{"formula": "ordered Mg₀.₅Zn₀.₅GeAs₂", "sg": "I-4, no. 82", "case": "light: sun, lifetime: 1, gap: HSE06, bands: semilocal", "xc": "a photovoltaic cell's simulation (drift-diffusion, with HSE06's gap and AMSET on r²SCAN's bands)", "photovoltaic efficiency η in sunlight [%]": 16.1, "Voc (solar illumination) [V]": 0.57, "short-circuit current density Jsc normalized to solar irradiance [mA/W]": 383, "fill factor (FF) under sunlight [%]": 74}